Calculated properties

crystal, symmetry, theory, result
Y₂Al₂Ge₂C, I4/mmm, r2SCAN, electronic density of states at the Fermi level N(EF) 0.11 per eV per atom
Cu3Se2Cl2, P2/m, r2SCAN, n(Cu 3d) per atom summed over filled states 9.7; occupied Cu 3d band centre relative to EF -1.85 eV; n(Se 4p) per atom summed over filled states 4.4; occupied Se 4p band centre relative to EF -4.00 eV; n(Cl 3p) per atom summed over filled states 5.6; occupied Cl 3p band centre relative to EF -4.30 eV